Ti9Sn4O26 [C2/m], (201) surface by r2SCAN (remark: may be polar) => surface energy 0.85 J/m²
tetragonal YTeSe2O [P4/nmm, no. 129], at the lattice parameters of LaTeSe2O by HSE06 => D(E) averaged from about 0.2 eV below to about 0.2 eV above EF 0.122 states/eV per atom
trigonal Sc4Sb2BiP [P-3m1, no. 164] by r2SCAN => cell volume per atom 24.2 Å3/atom
C24H12Br2O6 [P-1] by r2SCAN+rVV10 => conduction-band density-of-states effective mass 4.1 m_0, conduction band effective density of states Nc at 300 K 2e+20 per cm³, gap to the next-higher conduction band 0.04 eV, hole effective mass mp* 5.3 m_0, density of states effective mass of holes 6.4 m_0, 300 K effective density of valence-band states NV 4.1e+20 per cm³
orthorhombic Zn3WN4 [Pmn2_1, no. 31], for T = 300 K by r2SCAN => percentage ratio of third-order to harmonic forces under classical thermal sampling 15, four-phonon share of heat-carrying phonon scattering in per cent 9, off-diagonal contribution to lattice thermal conductivity in percent 0.00
Tl2US4 [Pbam] by r2SCAN+rVV10 => formation energy from the elements -0.96 eV per atom
monoclinic Cs2Mg(SCN)4·2H2O [C2/c, no. 15] by r2SCAN+rVV10 => conduction-band density-of-states effective mass 3.5 m_0, conduction band effective density of states Nc at 300 K 1.6e+20 per cm³, gap to the next-higher conduction band 0.17 eV, hole effective mass mp* 21 m_0, density of states effective mass of holes 17 m_0, 300 K effective density of valence-band states NV 1.7e+21 per cm³
rhombohedral HgIn4As4Se [R3m, no. 160], electrons by HSE06 + spin-orbit coupling => Seebeck coefficient α for a doping density of 1e+18/cm³ at 300 K -87 μV/K, Seebeck coefficient α for a doping density of 1e+19/cm³ at 300 K -33 μV/K
hexagonal Mg4Rh2AlSi [P-6m2, no. 187] by r2SCAN => mean Bader charge on magnesium atoms 1.51 e, mean Bader charge on rhodium atoms -3.51 e, mean Bader charge on aluminum atoms 1.32 e, mean Bader charge on silicon atoms -0.36 e
triclinic S6O17 [P1, no. 1] by r2SCAN+rVV10 => stabilisation energy of the self-trapped hole relative to the delocalised hole 1.05 eV, separation between the STH level and the top of the valence band 2.22 eV
MnFe4Co2Pd [I4/mmm] by r2SCAN => D(E) averaged from about 0.4 eV below to about 0.4 eV above EF 0.653 states/eV per atom, spin polarization P close to the Fermi level -54.28 %, maximum local spin moment 3.198 μB
Ti15Mo5N19 [P4/m] by r2SCAN => cell volume per atom 9.8 Å3/atom
orthorhombic Y-124 (Ba2YCu4O8) [Cmmm, no. 65] by rVV10 => magnetic moment per atom 0.00 μB per atom
rhombohedral Ag2Zn4Al [R-3m, no. 166] by r2SCAN => Ag 4d electron count per atom (filled states) 9.9, centre of gravity of the occupied Ag 4d states with respect to the Fermi energy -5.29 eV, Zn 3d electron count per atom (filled states) 10, centre of gravity of the occupied Zn 3d states with respect to the Fermi energy -7.84 eV, Al 3p electron count per atom (filled states) 2.7, centre of gravity of the occupied Al 3p states with respect to the Fermi energy -4.60 eV
a-Mg0.7Al0.3O1.15/4H-SiC heterojunction by r2SCAN with hybrid band edges (remark: a learned potential made the glass) => valence band discontinuity (hole barrier) 2.785 eV
amorphous Ge31As8Se61 by r2SCAN+D3 (remark: a learned potential made the glass) => energy of formation per atom -0.153 eV per atom
Sc3PdCu8 [P3m1] by r2SCAN => avg. Bader vol. (Sc) 11.1 Å³, avg. Bader vol. (Pd) 19.4 Å³, avg. Bader vol. (Cu) 14.6 Å³
Au4InGa2 [R-3m], (10-11) surface, 7.3 Å film by HISS => calculated bandgap energy 0.00 eV
Ti3Mn2Rh [P4/mmm] by r2SCAN => max. atomic moment 1.09 μB, spontaneous magnetization 0.09 T, magnitude of the spin polarisation of the Fermi-level density of states 64 %
Rb3Ce2YTe6 [C2/m], at 300 K by r2SCAN+rVV10 => ω at 50% κph accumulation 43 cm-1, ω at 90% κph accumulation 81 cm-1
monoclinic Na2Cr2US6 [C2/m, no. 12] by r2SCAN => E_hull 21 meV per atom, energy of cohesion 4.34 eV per atom, crystallographic density Dx 4.14 g/cc, formation energy with SOC -1.402 eV per atom
monoclinic Pt3CuSn [C2/c, no. 15] by r2SCAN => bare Drude plasma energy 5.58 eV, minimum Drude plasma frequency over polarization directions 5.15 eV, plasmonic quality factor −ε1/ε2 at 633 nm 0.37, opaque-surface solar absorptance α_sol 36 %, daylight transmittance of a 10 nm film 29 %, width of the hyperbolic region 0.00 eV
Y4Rh2Cu [R-3m] by r2SCAN => Y-4d N(EF) per eV per Y atom 0.76, Rh-4d N(EF) per eV per Rh atom 0.23, Cu-3d N(EF) per eV per Cu atom 0.11
trigonal HfCo2NiSi5 [P3m1, no. 156], -0.8% [0001] uniaxial strain by r2SCAN => D(E) averaged from about 0.2 eV below to about 0.2 eV above EF 0.356 states/eV per atom, elastic strain energy 0.536 meV per atom, stress along the uniaxial loading direction (positive for tension) -1.339 GPa